Q: What does r2SCAN give for amorphous Ni71B12Ti12Zr5 (remark: a learned potential made the glass)?
A: The density is 7.955 g/cm³ and the formation energy is -0.247 eV/atom.

Task: estimate the r2SCAN result for Sr2Pd4Ge3As (space group No. 115).
Answer: states at the Fermi level 0.44 per eV per atom